Calculated properties

According to r²SCAN, Rh6ZrSc5 in Cmmm, orthorhombic has an average Bader volume per Sc atom of 10.1 Å^3, an average Bader volume per Zr atom of 13.1 Å^3 and an average Bader volume per Rh atom of 22.9 Å^3.

At the r²SCAN level, AlO4N in P61, hexagonal shows a formation energy per atom of -1.4 eV/atom.

At the r²SCAN level, HfLa3P5 in P63/mcm, hexagonal shows a volume-normalised absorption cross-section of a small spherical particle in water over 400–700 nm of 11 μm²/μm³ and a volume-normalised absorption cross-section of a small spherical particle in water over 700–1350 nm of 5.3 μm²/μm³.

According to r2SCAN+DMFT at 600 K with a fixed double counting, Co4Fe3 in C2/m, monoclinic (double counting: fixed, kelvin: 600) has a magnetic-ion PDOS normalized to the total DOS at the poorer DMFT gap edge (0 when the gap is absent or determined by a wide band) of 0.00 %.

According to r²SCAN, Pt2IrRh3 in P4/mmm, tetragonal has a net spin moment of 0.0 μ_B/atom.

At the r²SCAN level, Ba2Ag4AuGa3 in P-4m2 shows a ρλ along the worst axis of 31.4 ×10⁻¹⁶ Ω m².

According to r²SCAN, YSc3O6 in Ia-3 has an average linear thermal expansion coefficient at 300 K of 7.1 ppm/K, an average linear CTE (300–1000 K) of 8.5 ppm/K, a mean linear CTE at 300 K (full QHA) of 7.3 ppm/K, an average Gruneisen parameter at 300 K of 1.43, a thermal pressure slope α_V·K_T at 300 K of 3.6 MPa/K and a zero-point lattice expansion ΔV/V of 0.73 % of volume.

At the HSE06 + SOC level, the junction between InP and GaP1−xSbx (x = 0.625), coherently strained to (110)-oriented InP shows a conduction band offset of GaP0.375Sb0.625 with respect to InP of 0.390 eV, a valence band offset of InP with respect to GaP0.375Sb0.625 of -0.834 eV, a calculated bandgap of InP of 1.384 eV and a calculated bandgap of GaP0.375Sb0.625 of 0.940 eV.

According to r²SCAN, AlPt5Ti5Ge2Si2 in I-4m2, tetragonal has a formation energy per atom of -1.0 eV/atom.

According to r²SCAN, AlMo2W in P42/mmc, tetragonal (remark: metallic, and in good metals electrons carry most of the heat) has an electronic thermal conductivity at 300 K from the Wiedemann–Franz law (PBEsol) of 37 W/m-K, a B/G ratio of 1.79, a longitudinal elastic wave velocity (v_l) of 6.25 km/s, a transverse acoustic velocity of 3.54 km/s, an average sound velocity of 3.93 km/s, a Θ_D of 473 K and a minimum lattice contribution to the thermal conductivity of 1.2 W/m-K.

According to r2SCAN+rVV10, Sn3Ga2Br8 in C2/m, monoclinic has a calculated minimum vertical gap between the valence and conduction bands of 1.95 eV and a calculated E_g^SOC of 1.91 eV.

According to r2SCAN+rVV10 with HSE06 band edges, a selenium vacancy (V_Se) in ZrIn3Sc3Se8 in R-3m, rhombohedral (18h position, fractional coordinates 0.17, 0.83, 0.57, optimal growth conditions for forming this defect) (remark: further charges may be stable) has a defect formation energy of the +2 charge state for E_F at the valence band edge of 2.71 eV, a defect formation energy of the +1 charge state for E_F at the valence band edge of 2.38 eV and a defect formation energy of the 0 charge state for E_F at the valence band edge of 2.27 eV.

At the rVV10 level, AgNCO in P21/m (-3% uniaxial strain along [100]) shows a ΔE vs. the undeformed cell of 1.188 meV atom⁻¹ and a stress along the uniaxial loading direction (positive for tension) of -0.905 GPa.

According to r²SCAN, Ag6YO8Cl in Fm-3m, cubic has an O quadrupolar coupling magnitude of 7.41 MHz and a highest NQR transition frequency for O of 2.22 MHz.

At the r²SCAN level, Sn3InMg5 in P63/mcm, hexagonal shows a formation energy per atom of -0.1 eV/atom.

According to EAM (force field), CuAl2-type NiTa2 has a compression modulus of 164 GPa.